First-principles data

crystal & space group & method & largest zero-frequency second-harmonic coefficient d for co-polarized fields [pm/V] & static powder d$_{eff}$ [pm/V] \\
\hline
NbZrO$_{4}$F & P222$_{1}$, orthorhombic & r2SCAN, static, by perturbation theory & 1.48 & 1.084 \\